DFT results

With DFT (r2SCAN), we obtain for monoclinic AgCuF4 (P21/c) a magnetic moment of 0.0 μB/atom.